{"formula": "VAg2BaS4", "sg": "I222", "xc": "PBEsol+DMFT", "electronic specific-heat coefficient γ [mJ/(mol K²)]": 47.272}
{"formula": "Al2CuSrSi", "sg": "I4mm", "xc": "r2SCAN", "E above hull [meV/atom]": 0.0, "energy of cohesion [eV per atom]": 3.91, "electronic DOS g(E_F) [per eV per atom]": 0.24, "band value of the electronic specific heat coefficient [mJ/(mol K²)]": 2.80, "crystallographic density D_x [g cm⁻³]": 4.07}
{"formula": "V2Cr2MgS8", "sg": "Imm2", "xc": "r2SCAN", "vibrational contribution to the entropy at 50 K [J/(mol K)]": 22, "vibrational contribution to the entropy at 100 K [J/(mol K)]": 86, "vibrational contribution to the entropy at 200 K [J/(mol K)]": 222, "vibrational contribution to the entropy at 298 K [J/(mol K)]": 330, "vibrational contribution to the entropy at 600 K [J/(mol K)]": 542, "vibrational contribution to the entropy at 1000 K [J/(mol K)]": 705}
{"formula": "ordered WSe0.5S1.5", "sg": "P-6m2", "xc": "r2SCAN+rVV10", "vibrational contribution to the entropy at 50 K [J/(mol K)]": 5.4, "vibrational contribution to the entropy at 100 K [J/(mol K)]": 18.9, "vibrational contribution to the entropy at 200 K [J/(mol K)]": 48.9, "vibrational contribution to the entropy at 298 K [J/(mol K)]": 72.9, "vibrational contribution to the entropy at 600 K [J/(mol K)]": 121.2, "vibrational contribution to the entropy at 1000 K [J/(mol K)]": 158.4}
{"formula": "NbCoSe2", "sg": "P-4m2", "case": "+3.6% biaxial strain in the (001) plane, other dimensions held", "xc": "PBEsol+DMFT", "electronic specific-heat coefficient γ [mJ/(mol K²)]": 14.784}
{"formula": "Sr3Pt7Cu2", "sg": "R-3m", "xc": "r2SCAN", "E above hull [meV/atom]": 2, "energy of cohesion [eV per atom]": 5.18, "electronic DOS g(E_F) [per eV per atom]": 0.49, "band value of the electronic specific heat coefficient [mJ/(mol K²)]": 13.8, "crystallographic density D_x [g cm⁻³]": 13.01, "formation energy per atom including spin-orbit coupling [eV per atom]": -0.735}
{"formula": "Sc2CdSe4", "sg": "Fd-3m", "xc": "r2SCAN+rVV10", "vibrational contribution to the entropy at 50 K [J/(mol K)]": 32.2, "vibrational contribution to the entropy at 100 K [J/(mol K)]": 93.1, "vibrational contribution to the entropy at 200 K [J/(mol K)]": 189.7, "vibrational contribution to the entropy at 298 K [J/(mol K)]": 254.1, "vibrational contribution to the entropy at 600 K [J/(mol K)]": 373.1, "vibrational contribution to the entropy at 1000 K [J/(mol K)]": 461.3}
{"formula": "SnInPd4Sc2", "sg": "R-3m", "xc": "r2SCAN", "E above hull [meV/atom]": 0.0, "energy of cohesion [eV per atom]": 4.65, "electronic DOS g(E_F) [per eV per atom]": 0.47, "band value of the electronic specific heat coefficient [mJ/(mol K²)]": 8.80, "crystallographic density D_x [g cm⁻³]": 8.92, "formation energy per atom including spin-orbit coupling [eV per atom]": -0.884}
{"formula": "Zn3Cu2Ni", "sg": "P-3m1", "xc": "r2SCAN", "E above hull [meV/atom]": 9, "energy of cohesion [eV per atom]": 2.96, "electronic DOS g(E_F) [per eV per atom]": 0.33, "band value of the electronic specific heat coefficient [mJ/(mol K²)]": 4.74, "crystallographic density D_x [g cm⁻³]": 8.71}
{"formula": "Sn5IrSr", "sg": "P4/mmm", "xc": "r2SCAN", "E above hull [meV/atom]": 101, "energy of cohesion [eV per atom]": 3.89, "electronic DOS g(E_F) [per eV per atom]": 0.30, "band value of the electronic specific heat coefficient [mJ/(mol K²)]": 4.90, "crystallographic density D_x [g cm⁻³]": 8.23, "formation energy per atom including spin-orbit coupling [eV per atom]": -0.280}
{"formula": "amorphous Si23As11Se58Te8", "xc": "r2SCAN+rVV10", "remark": "a learned potential made the glass", "vibrational entropy at room temperature [k_B per atom]": 4.53, "ZPVE [meV/atom]": 35.0}
{"formula": "Zn4Cu2La3", "sg": "C2/m", "xc": "r2SCAN", "E above hull [meV/atom]": 35, "energy of cohesion [eV per atom]": 3.13, "electronic DOS g(E_F) [per eV per atom]": 0.62, "band value of the electronic specific heat coefficient [mJ/(mol K²)]": 13.05, "crystallographic density D_x [g cm⁻³]": 6.81}
{"formula": "chalcopyrite BeSiN2", "sg": "I-42d", "xc": "r2SCAN", "heat capacity at constant volume (50 K) [J/(mol K)]": 0.8, "heat capacity at constant volume (100 K) [J/(mol K)]": 6.0, "heat capacity at constant volume (200 K) [J/(mol K)]": 28.0, "heat capacity at constant volume (298 K) [J/(mol K)]": 49.6, "heat capacity at constant volume (600 K) [J/(mol K)]": 81.6, "heat capacity at constant volume (1000 K) [J/(mol K)]": 92.4}
{"formula": "PdPt", "sg": "Amm2", "case": "on the lattice of NiPt", "xc": "PBEsol+DMFT", "electronic specific-heat coefficient γ [mJ/(mol K²)]": 8.154}
{"formula": "Nb3HfC2N2", "sg": "Cm", "xc": "PBEsol+DMFT", "electronic specific-heat coefficient γ [mJ/(mol K²)]": 7.856}
{"formula": "GdP", "sg": "Fm-3m", "xc": "r2SCAN", "vibrational contribution to the entropy at 50 K [J/(mol K)]": 6.4, "vibrational contribution to the entropy at 100 K [J/(mol K)]": 21.2, "vibrational contribution to the entropy at 200 K [J/(mol K)]": 46.8, "vibrational contribution to the entropy at 298 K [J/(mol K)]": 64.6, "vibrational contribution to the entropy at 600 K [J/(mol K)]": 98.2, "vibrational contribution to the entropy at 1000 K [J/(mol K)]": 123.4}
{"formula": "Sc4NiGe8", "sg": "Pmm2", "xc": "r2SCAN", "E above hull [meV/atom]": 36, "energy of cohesion [eV per atom]": 4.56, "electronic DOS g(E_F) [per eV per atom]": 0.28, "band value of the electronic specific heat coefficient [mJ/(mol K²)]": 8.6, "crystallographic density D_x [g cm⁻³]": 5.89}
{"formula": "Ga11Ca3", "sg": "Immm", "xc": "r2SCAN", "E above hull [meV/atom]": 48, "energy of cohesion [eV per atom]": 3.07, "electronic DOS g(E_F) [per eV per atom]": 0.33, "band value of the electronic specific heat coefficient [mJ/(mol K²)]": 11.1, "crystallographic density D_x [g cm⁻³]": 5.36}
{"formula": "Nb2IrSi2", "sg": "C2/m", "xc": "r2SCAN", "E above hull [meV/atom]": 88, "energy of cohesion [eV per atom]": 6.60, "electronic DOS g(E_F) [per eV per atom]": 0.36, "band value of the electronic specific heat coefficient [mJ/(mol K²)]": 4.30, "crystallographic density D_x [g cm⁻³]": 9.45, "formation energy per atom including spin-orbit coupling [eV per atom]": -0.726}
{"formula": "YV2Si2", "sg": "I4/mmm", "xc": "r2SCAN", "E above hull [meV/atom]": 37, "energy of cohesion [eV per atom]": 5.23, "electronic DOS g(E_F) [per eV per atom]": 0.38, "band value of the electronic specific heat coefficient [mJ/(mol K²)]": 4.45, "crystallographic density D_x [g cm⁻³]": 4.92}
{"formula": "SrFeAsO", "sg": "Imm2", "xc": "PET-OMat, harmonic, on a structure that the potential relaxed and DFT didn't", "upper-to-lower edge frequency ratio of the lowest phonon band gap (machine-learning potential, 1 if no gap)": 1.04, "MLIP zero-point energy E_ZPE [meV/atom]": 39.2, "vibrational entropy at 298 K from a machine-learning potential [J/(mol K)]": 120.4}
{"formula": "IrMgBiO6", "sg": "P-31c", "xc": "r2SCAN", "vibrational contribution to the entropy at 50 K [J/(mol K)]": 14.4, "vibrational contribution to the entropy at 100 K [J/(mol K)]": 44.1, "vibrational contribution to the entropy at 200 K [J/(mol K)]": 112.5, "vibrational contribution to the entropy at 298 K [J/(mol K)]": 174.6, "vibrational contribution to the entropy at 600 K [J/(mol K)]": 309.6, "vibrational contribution to the entropy at 1000 K [J/(mol K)]": 419.4}
{"formula": "Rh4ScLa2Si3", "sg": "P-4m2", "xc": "r2SCAN", "E above hull [meV/atom]": 17, "energy of cohesion [eV per atom]": 5.85, "electronic DOS g(E_F) [per eV per atom]": 0.52, "band value of the electronic specific heat coefficient [mJ/(mol K²)]": 12.2, "crystallographic density D_x [g cm⁻³]": 7.42}
{"formula": "InPd2Pu2", "sg": "P4/mbm", "xc": "r2SCAN", "vibrational contribution to the entropy at 50 K [J/(mol K)]": 48.5, "vibrational contribution to the entropy at 100 K [J/(mol K)]": 114.5, "vibrational contribution to the entropy at 200 K [J/(mol K)]": 195.0, "vibrational contribution to the entropy at 298 K [J/(mol K)]": 243.5, "vibrational contribution to the entropy at 600 K [J/(mol K)]": 330.0, "vibrational contribution to the entropy at 1000 K [J/(mol K)]": 393.5}